{"compound": "Al2 As4 Sr3", "space_group": "C2/c, monoclinic", "system": "Si atom occupying an Al lattice site, in the growth that favours it most", "method": "r2SCAN+rVV10 with HSE06 band edges", "E_f(q = +1, EF = E_VBM) [eV]": -0.08, "E_f(q = -1, EF = E_VBM) [eV]": 2.83}
{"compound": "ordered In0.75Al0.25Sb", "space_group": "P-43m, cubic", "system": "antisite In on the Al sublattice, in the growth that favours it most", "method": "r2SCAN+rVV10 with HSE06 band edges", "E_f(q = 0, EF = E_VBM) [eV]": -0.08}
{"compound": "2H-WSe2", "system": "Mo in an interstitial position, in the growth that favours it most", "method": "r2SCAN+rVV10 with HSE06 band edges", "remark": "further charges may be stable", "E_f(q = -3, EF = E_VBM) [eV]": 10.32, "E_f(q = -4, EF = E_VBM) [eV]": 12.29}
{"compound": "half-Heusler HfCoSb", "space_group": "F-43m", "system": "Co vacancy, in the growth that favours it most", "method": "r2SCAN with HSE06 band edges", "E_f(q = +3, EF = E_VBM) [eV]": 0.48, "E_f(q = +2, EF = E_VBM) [eV]": 0.22, "E_f(q = +1, EF = E_VBM) [eV]": 0.03, "E_f(q = 0, EF = E_VBM) [eV]": 1.47}
{"compound": "Ba5SnTe6", "space_group": "C2/m", "system": "Ba vacancy, site 2a at 0 0 0, in the growth that favours it most", "method": "r2SCAN+rVV10 with HSE06 band edges", "remark": "further charges may be stable", "E_f(q = 0, EF = E_VBM) [eV]": 2.08, "E_f(q = -1, EF = E_VBM) [eV]": 2.26, "E_f(q = -2, EF = E_VBM) [eV]": 2.84}
{"compound": "ZrS2", "space_group": "R-3m", "system": "S vacancy, site 6c at 0 0 0.21, in the growth that favours it most", "method": "r2SCAN+rVV10 with HSE06 band edges", "remark": "further charges may be stable", "E_f(q = +2, EF = E_VBM) [eV]": -0.61, "E_f(q = +1, EF = E_VBM) [eV]": 0.89}
{"compound": "ordered In0.75Ga0.25N", "space_group": "Cm, monoclinic", "system": "interstitial N, in equilibrium with the phases into which the crystal would decompose", "method": "r2SCAN with HSE06 band edges", "remark": "further charges may be stable", "E_f(q = +3, EF = E_VBM) [eV]": 1.64}
{"compound": "ordered Mg0.5Hg0.5SnP2", "space_group": "I-4, tetragonal", "system": "antisite Hg on the Mg sublattice, in the growth that favours it most", "method": "r2SCAN+rVV10 with HSE06 band edges", "E_f(q = 0, EF = E_VBM) [eV]": 0.16}
{"compound": "Ca3 P14 Si8", "space_group": "P21/c, monoclinic", "system": "Se atom occupying a P lattice site, site 4e at 0.41 0.1 0.29, in the growth that favours it most", "method": "r2SCAN with HSE06 band edges", "E_f(q = +1, EF = E_VBM) [eV]": 0.89, "E_f(q = 0, EF = E_VBM) [eV]": 1.93, "E_f(q = -1, EF = E_VBM) [eV]": 3.07}
{"compound": "PdSeO3", "space_group": "C2/m", "system": "interstitial O, in equilibrium with the phases into which the crystal would decompose", "method": "r2SCAN+rVV10 with HSE06 band edges", "remark": "further charges may be stable", "E_f(q = +1, EF = E_VBM) [eV]": 1.52, "E_f(q = 0, EF = E_VBM) [eV]": 2.19, "E_f(q = -1, EF = E_VBM) [eV]": 4.28}
{"compound": "Zn2GeSiP4", "space_group": "I-4", "system": "interstitial H, in the growth that favours it most", "method": "r2SCAN with HSE06 band edges", "E_f(q = +1, EF = E_VBM) [eV]": 0.79, "E_f(q = -1, EF = E_VBM) [eV]": 3.28}
{"compound": "hexagonal InGaO3", "space_group": "P63/mmc", "system": "Ga vacancy, in the growth that favours it most", "method": "r2SCAN with HSE06 band edges", "E_f(q = +3, EF = E_VBM) [eV]": 3.28, "E_f(q = +2, EF = E_VBM) [eV]": 4.04, "E_f(q = +1, EF = E_VBM) [eV]": 4.82, "E_f(q = 0, EF = E_VBM) [eV]": 6.41, "E_f(q = -1, EF = E_VBM) [eV]": 8.05, "E_f(q = -2, EF = E_VBM) [eV]": 9.92}
{"compound": "larnite (Ca2SiO4)", "system": "Nd atom occupying a Ca lattice site, site 4e at 0.02 0.0 0.3, in the growth that favours it most", "method": "r2SCAN with HSE06 band edges", "E_f(q = +1, EF = E_VBM) [eV]": -3.94, "E_f(q = 0, EF = E_VBM) [eV]": 1.81, "E_f(q = -1, EF = E_VBM) [eV]": 8.01}
{"compound": "MgHgTe2", "space_group": "I-42d", "system": "Hg vacancy, in the growth that favours it most", "method": "r2SCAN+rVV10 with HSE06 band edges", "remark": "further charges may be stable", "E_f(q = +4, EF = E_VBM) [eV]": 1.96, "E_f(q = +3, EF = E_VBM) [eV]": 1.57, "E_f(q = +2, EF = E_VBM) [eV]": 1.50, "E_f(q = 0, EF = E_VBM) [eV]": 2.00, "E_f(q = -1, EF = E_VBM) [eV]": 2.27, "E_f(q = -2, EF = E_VBM) [eV]": 2.94}
{"compound": "delafossite CuAlO2", "space_group": "R-3m, rhombohedral", "system": "missing O atom, in the growth that favours it most", "method": "r2SCAN with HSE06 band edges", "remark": "further charges may be stable", "E_f(q = +2, EF = E_VBM) [eV]": 2.73, "E_f(q = +1, EF = E_VBM) [eV]": 3.23, "E_f(q = 0, EF = E_VBM) [eV]": 4.33}
{"compound": "β-ThCl4", "system": "Y atom occupying a Th lattice site, in the growth that favours it most", "method": "r2SCAN+rVV10 with HSE06 band edges", "remark": "further charges may be stable", "E_f(q = 0, EF = E_VBM) [eV]": 1.36, "E_f(q = -1, EF = E_VBM) [eV]": 2.72}
{"compound": "ScInF4", "space_group": "C2/c", "system": "O on F's site, site 8f at 0.21 0.46 0.69, in the growth that favours it most", "method": "r2SCAN with HSE06 band edges", "E_f(q = +1, EF = E_VBM) [eV]": 0.80, "E_f(q = -1, EF = E_VBM) [eV]": 1.99}
{"compound": "brannerite-type MgV2O6", "space_group": "C2/m", "system": "N on O's site, site 4i at 0.31 0 0.44, in the growth that favours it most", "method": "r2SCAN with HSE06 band edges", "E_f(q = +3, EF = E_VBM) [eV]": -1.14, "E_f(q = +2, EF = E_VBM) [eV]": 0.53, "E_f(q = 0, EF = E_VBM) [eV]": 4.46, "E_f(q = -1, EF = E_VBM) [eV]": 6.37}
{"compound": "chalcopyrite CdGeAs2", "system": "Ni atom occupying a Ge lattice site, in the growth that favours it most", "method": "r2SCAN+rVV10 with HSE06 band edges", "E_f(q = +2, EF = E_VBM) [eV]": 2.21, "E_f(q = 0, EF = E_VBM) [eV]": 1.62, "E_f(q = -1, EF = E_VBM) [eV]": 1.92, "E_f(q = -2, EF = E_VBM) [eV]": 2.57, "E_f(q = -3, EF = E_VBM) [eV]": 3.87}
{"compound": "CaMg3(CO3)4", "space_group": "R32", "system": "Cl on O's site, site 9e at 0.86 0 0.5, in the growth that favours it most", "method": "r2SCAN with HSE06 band edges", "E_f(q = +1, EF = E_VBM) [eV]": 0.01, "E_f(q = 0, EF = E_VBM) [eV]": 4.30, "E_f(q = -1, EF = E_VBM) [eV]": 8.88}
{"compound": "ordered In0.75Al0.25As", "space_group": "P-43m, cubic", "system": "antisite Al on the In sublattice, in the growth that favours it most", "method": "r2SCAN+rVV10 with HSE06 band edges", "E_f(q = 0, EF = E_VBM) [eV]": 0.06}
{"compound": "Be2 Cd1 Se3", "space_group": "Fdd2, orthorhombic", "system": "Fe atom occupying a Cd lattice site, in the growth that favours it most", "method": "r2SCAN with HSE06 band edges", "E_f(q = +1, EF = E_VBM) [eV]": -0.50, "E_f(q = 0, EF = E_VBM) [eV]": 0.21, "E_f(q = -1, EF = E_VBM) [eV]": 2.73}
{"compound": "Cd1 O6 Rb2 Se2", "space_group": "R-3m, rhombohedral", "system": "Pm atom occupying a Cd lattice site, in the growth that favours it most", "method": "r2SCAN with HSE06 band edges", "E_f(q = +1, EF = E_VBM) [eV]": -2.10, "E_f(q = -1, EF = E_VBM) [eV]": 6.55}
{"compound": "orthorhombic BiB3O6", "system": "C atom occupying an O lattice site, site 4a at 0.21 0.31 0.54, in the growth that favours it most", "method": "r2SCAN with HSE06 band edges", "E_f(q = +4, EF = E_VBM) [eV]": -4.90, "E_f(q = +3, EF = E_VBM) [eV]": -2.31, "E_f(q = +1, EF = E_VBM) [eV]": 1.99, "E_f(q = 0, EF = E_VBM) [eV]": 4.55, "E_f(q = -1, EF = E_VBM) [eV]": 7.81, "E_f(q = -2, EF = E_VBM) [eV]": 10.86}
{"compound": "BaSi4O9", "space_group": "P-6c2", "system": "As on Si's site, site 6k at 0.45 0.03 0.25, in the growth that favours it most", "method": "r2SCAN with HSE06 band edges", "E_f(q = +1, EF = E_VBM) [eV]": -1.36, "E_f(q = 0, EF = E_VBM) [eV]": 2.31, "E_f(q = -1, EF = E_VBM) [eV]": 5.37}
{"compound": "Cu2 S4 Sn1 Zn1", "space_group": "Pmn21, orthorhombic", "system": "missing S atom, site 4b at 0.24 0.16 0.36, in the growth that favours it most", "method": "r2SCAN with HSE06 band edges", "remark": "further charges may be stable", "E_f(q = 0, EF = E_VBM) [eV]": 1.12}
{"compound": "alpha-PbO2-type GeO2", "system": "Ga atom occupying a Ge lattice site, in the growth that favours it most", "method": "r2SCAN with HSE06 band edges", "remark": "further charges may be stable", "E_f(q = 0, EF = E_VBM) [eV]": 1.79, "E_f(q = -1, EF = E_VBM) [eV]": 3.00}
{"compound": "c-BP", "system": "missing B atom, in the growth that favours it most", "method": "r2SCAN with HSE06 band edges", "remark": "further charges may be stable", "E_f(q = +1, EF = E_VBM) [eV]": 3.00, "E_f(q = 0, EF = E_VBM) [eV]": 3.44, "E_f(q = -1, EF = E_VBM) [eV]": 4.46, "E_f(q = -2, EF = E_VBM) [eV]": 6.28, "E_f(q = -3, EF = E_VBM) [eV]": 8.81}
{"compound": "Ge1 Hg2 O4", "space_group": "Fddd, orthorhombic", "system": "N atom occupying an O lattice site, in equilibrium with the phases into which the crystal would decompose", "method": "r2SCAN+rVV10 with HSE06 band edges", "E_f(q = 0, EF = E_VBM) [eV]": 4.20, "E_f(q = -1, EF = E_VBM) [eV]": 5.92}
{"compound": "AgBiSCl2", "space_group": "Cmcm", "system": "S on Cl's site, in the growth that favours it most", "method": "r2SCAN with HSE06 band edges", "E_f(q = +1, EF = E_VBM) [eV]": 0.67, "E_f(q = 0, EF = E_VBM) [eV]": 0.71, "E_f(q = -1, EF = E_VBM) [eV]": 1.13}
{"compound": "Ba3 O9 Te2", "space_group": "P63/mmc, hexagonal", "system": "K atom occupying a Ba lattice site, site 4f at 1/3 2/3 0.56, in the growth that favours it most", "method": "r2SCAN with HSE06 band edges", "remark": "further charges may be stable", "E_f(q = 0, EF = E_VBM) [eV]": 1.79, "E_f(q = -1, EF = E_VBM) [eV]": 2.65}
{"compound": "Sr3Sn2O7", "space_group": "Cmcm", "system": "O vacancy, site 4c at 0 0.68 0.25, in the growth that favours it most", "method": "r2SCAN with HSE06 band edges", "remark": "further charges may be stable; The perfect crystal gains by a distortion that a defect or a carrier set off in another calculation, so it is probably unstable at 0 K, and these numbers are for the undistorted form", "E_f(q = +2, EF = E_VBM) [eV]": -4.30, "E_f(q = +1, EF = E_VBM) [eV]": -1.34, "E_f(q = 0, EF = E_VBM) [eV]": 1.49}